a-Si₅₈C₁₉H₁₆O₇ (2.457 g/cc)
functional: r²SCAN+rVV10
remark: a learned potential made the glass; this method failed its lab check; its conductivities tend to be low
Allen-Feldman thermal conductivity at 100 K: 0.363 W m-1 K-1
Allen-Feldman thermal conductivity at 150 K: 0.516 W m-1 K-1
Allen-Feldman thermal conductivity at 200 K: 0.616 W m-1 K-1
Allen-Feldman thermal conductivity at 250 K: 0.681 W m-1 K-1
Allen-Feldman thermal conductivity at 400 K: 0.781 W m-1 K-1
Allen-Feldman thermal conductivity at 500 K: 0.810 W m-1 K-1

amorphous 67.1SiO₂–22B₂O₃–11ZrO₂ (mol%)
functional: r²SCAN+rVV10
remark: a learned potential made the glass; this method failed its lab check; its conductivities tend to be low
Allen-Feldman thermal conductivity at 100 K: 0.354 W m-1 K-1
Allen-Feldman thermal conductivity at 150 K: 0.472 W m-1 K-1
Allen-Feldman thermal conductivity at 200 K: 0.557 W m-1 K-1
Allen-Feldman thermal conductivity at 250 K: 0.620 W m-1 K-1
Allen-Feldman thermal conductivity at 400 K: 0.739 W m-1 K-1
Allen-Feldman thermal conductivity at 500 K: 0.786 W m-1 K-1

amorphous 57.6SnO₂–13In₂O₃–19.2HfO₂–10.2ZnO (mol%)
functional: r²SCAN+rVV10
remark: a learned potential made the glass; this method failed its lab check; its conductivities tend to be low
Allen-Feldman thermal conductivity at 600 K: 0.919 W m-1 K-1

amorphous Sn59In27Ga14 oxide
functional: r²SCAN+rVV10
remark: a learned potential made the glass; this method failed its lab check; its conductivities tend to be low
Allen-Feldman thermal conductivity at 600 K: 0.925 W m-1 K-1

amorphous Al55Si26P19 oxide
functional: r²SCAN+rVV10
remark: a learned potential made the glass; this method failed its lab check; its conductivities tend to be low
Allen-Feldman thermal conductivity at 600 K: 1.20 W m-1 K-1

amorphous Sn68Al18In14 oxide
functional: r²SCAN+rVV10
remark: a learned potential made the glass; this method failed its lab check; its conductivities tend to be low
Allen-Feldman thermal conductivity at 100 K: 0.417 W m-1 K-1
Allen-Feldman thermal conductivity at 150 K: 0.566 W m-1 K-1
Allen-Feldman thermal conductivity at 200 K: 0.673 W m-1 K-1
Allen-Feldman thermal conductivity at 250 K: 0.750 W m-1 K-1
Allen-Feldman thermal conductivity at 400 K: 0.874 W m-1 K-1
Allen-Feldman thermal conductivity at 500 K: 0.912 W m-1 K-1

amorphous Si93Mg7 oxynitride with 82% N
functional: r²SCAN+rVV10
remark: a learned potential made the glass; this method failed its lab check; its conductivities tend to be low
Allen-Feldman thermal conductivity at 100 K: 0.475 W m-1 K-1
Allen-Feldman thermal conductivity at 150 K: 0.772 W m-1 K-1
Allen-Feldman thermal conductivity at 200 K: 1.00 W m-1 K-1
Allen-Feldman thermal conductivity at 250 K: 1.17 W m-1 K-1
Allen-Feldman thermal conductivity at 400 K: 1.48 W m-1 K-1
Allen-Feldman thermal conductivity at 500 K: 1.59 W m-1 K-1

amorphous 54.5Nb₂O₅–10.7Ta₂O₅–13.2ZnO–21.5TeO₂ (mol%)
functional: r²SCAN+rVV10
remark: a learned potential made the glass; this method failed its lab check; its conductivities tend to be low
Allen-Feldman thermal conductivity at 100 K: 0.376 W m-1 K-1
Allen-Feldman thermal conductivity at 150 K: 0.508 W m-1 K-1
Allen-Feldman thermal conductivity at 200 K: 0.599 W m-1 K-1
Allen-Feldman thermal conductivity at 250 K: 0.665 W m-1 K-1
Allen-Feldman thermal conductivity at 400 K: 0.776 W m-1 K-1
Allen-Feldman thermal conductivity at 500 K: 0.812 W m-1 K-1

amorphous 72.1ZnO–9.3Ga₂O₃–18.6GeO₂ (mol%)
functional: r²SCAN+rVV10
remark: a learned potential made the glass; this method failed its lab check; its conductivities tend to be low
Allen-Feldman thermal conductivity at 100 K: 0.462 W m-1 K-1
Allen-Feldman thermal conductivity at 150 K: 0.591 W m-1 K-1
Allen-Feldman thermal conductivity at 200 K: 0.673 W m-1 K-1
Allen-Feldman thermal conductivity at 250 K: 0.728 W m-1 K-1
Allen-Feldman thermal conductivity at 400 K: 0.811 W m-1 K-1
Allen-Feldman thermal conductivity at 500 K: 0.835 W m-1 K-1

a-Sb₂₂Te₆₅Se₁₃
functional: r²SCAN+rVV10
remark: a learned potential made the glass; this method failed its lab check; its conductivities tend to be low
Allen-Feldman thermal conductivity at 100 K: 0.148 W m-1 K-1
Allen-Feldman thermal conductivity at 150 K: 0.154 W m-1 K-1
Allen-Feldman thermal conductivity at 200 K: 0.156 W m-1 K-1
Allen-Feldman thermal conductivity at 250 K: 0.157 W m-1 K-1
Allen-Feldman thermal conductivity at 400 K: 0.158 W m-1 K-1
Allen-Feldman thermal conductivity at 500 K: 0.158 W m-1 K-1

amorphous As20In18Se62
functional: r²SCAN+rVV10
remark: a learned potential made the glass; this method failed its lab check; its conductivities tend to be low
Allen-Feldman thermal conductivity at 600 K: 0.176 W m-1 K-1

amorphous 90ZrO₂–5GeO₂–5TeO₂ (mol%)
functional: r²SCAN+rVV10
remark: a learned potential made the glass; this method failed its lab check; its conductivities tend to be low
Allen-Feldman thermal conductivity at 600 K: 1.17 W m-1 K-1

amorphous 56.5BaO–30.5HfO₂–13Ta₂O₅ (mol%)
functional: r²SCAN+rVV10
remark: a learned potential made the glass; this method failed its lab check; its conductivities tend to be low
Allen-Feldman thermal conductivity at 100 K: 0.301 W m-1 K-1
Allen-Feldman thermal conductivity at 150 K: 0.374 W m-1 K-1
Allen-Feldman thermal conductivity at 200 K: 0.426 W m-1 K-1
Allen-Feldman thermal conductivity at 250 K: 0.463 W m-1 K-1
Allen-Feldman thermal conductivity at 400 K: 0.522 W m-1 K-1
Allen-Feldman thermal conductivity at 500 K: 0.540 W m-1 K-1

amorphous 54ZrO₂–46HfO₂ (mol%)
functional: r²SCAN+rVV10
remark: a learned potential made the glass; this method failed its lab check; its conductivities tend to be low
Allen-Feldman thermal conductivity at 600 K: 1.03 W m-1 K-1

amorphous 71.8TiO₂–28.2Al₂O₃ (mol%)
functional: r²SCAN+rVV10
remark: a learned potential made the glass; this method failed its lab check; its conductivities tend to be low
Allen-Feldman thermal conductivity at 600 K: 1.59 W m-1 K-1

amorphous 28.7La₂O₃–52.9SiO₂–18.4Al₂O₃ (mol%)
functional: r²SCAN+rVV10
remark: a learned potential made the glass; this method failed its lab check; its conductivities tend to be low
Allen-Feldman thermal conductivity at 100 K: 0.370 W m-1 K-1
Allen-Feldman thermal conductivity at 150 K: 0.497 W m-1 K-1
Allen-Feldman thermal conductivity at 200 K: 0.586 W m-1 K-1
Allen-Feldman thermal conductivity at 250 K: 0.648 W m-1 K-1
Allen-Feldman thermal conductivity at 400 K: 0.751 W m-1 K-1
Allen-Feldman thermal conductivity at 500 K: 0.786 W m-1 K-1

amorphous 85.4HfO₂–10.4MgO–4.2La₂O₃ (mol%)
functional: r²SCAN+rVV10
remark: a learned potential made the glass; this method failed its lab check; its conductivities tend to be low
Allen-Feldman thermal conductivity at 100 K: 0.413 W m-1 K-1
Allen-Feldman thermal conductivity at 150 K: 0.573 W m-1 K-1
Allen-Feldman thermal conductivity at 200 K: 0.694 W m-1 K-1
Allen-Feldman thermal conductivity at 250 K: 0.782 W m-1 K-1
Allen-Feldman thermal conductivity at 400 K: 0.923 W m-1 K-1
Allen-Feldman thermal conductivity at 500 K: 0.966 W m-1 K-1

amorphous Si45C22H22N11 at 2.372 g/cm³
functional: r²SCAN+rVV10
remark: a learned potential made the glass; this method failed its lab check; its conductivities tend to be low
Allen-Feldman thermal conductivity at 600 K: 0.997 W m-1 K-1

amorphous 65SiO₂–35SrO (mol%)
functional: r²SCAN+rVV10
remark: a learned potential made the glass; this method failed its lab check; its conductivities tend to be low
Allen-Feldman thermal conductivity at 600 K: 0.742 W m-1 K-1

amorphous 42.2In₂O₃–32.6ZnO–19.3SnO₂–5.9Ga₂O₃ (mol%)
functional: r²SCAN+rVV10
remark: a learned potential made the glass; this method failed its lab check; its conductivities tend to be low
Allen-Feldman thermal conductivity at 100 K: 0.446 W m-1 K-1
Allen-Feldman thermal conductivity at 150 K: 0.582 W m-1 K-1
Allen-Feldman thermal conductivity at 200 K: 0.676 W m-1 K-1
Allen-Feldman thermal conductivity at 250 K: 0.739 W m-1 K-1
Allen-Feldman thermal conductivity at 400 K: 0.835 W m-1 K-1
Allen-Feldman thermal conductivity at 500 K: 0.863 W m-1 K-1

amorphous 77TiO₂–23HfO₂ (mol%)
functional: r²SCAN+rVV10
remark: a learned potential made the glass; this method failed its lab check; its conductivities tend to be low
Allen-Feldman thermal conductivity at 600 K: 1.28 W m-1 K-1

amorphous 72.6ZnO–27.4In₂O₃ (mol%)
functional: r²SCAN+rVV10
remark: a learned potential made the glass; this method failed its lab check; its conductivities tend to be low
Allen-Feldman thermal conductivity at 100 K: 0.467 W m-1 K-1
Allen-Feldman thermal conductivity at 150 K: 0.597 W m-1 K-1
Allen-Feldman thermal conductivity at 200 K: 0.684 W m-1 K-1
Allen-Feldman thermal conductivity at 250 K: 0.743 W m-1 K-1
Allen-Feldman thermal conductivity at 400 K: 0.830 W m-1 K-1
Allen-Feldman thermal conductivity at 500 K: 0.855 W m-1 K-1

amorphous 22.7Y₂O₃–40.5HfO₂–36.8ZrO₂ (mol%)
functional: r²SCAN+rVV10
remark: a learned potential made the glass; this method failed its lab check; its conductivities tend to be low
Allen-Feldman thermal conductivity at 600 K: 1.03 W m-1 K-1

a-Ge₅₀Sn₁₅Sb₅Te₃₀
functional: r²SCAN+rVV10
remark: a learned potential made the glass; this method failed its lab check; its conductivities tend to be low
Allen-Feldman thermal conductivity at 600 K: 0.196 W m-1 K-1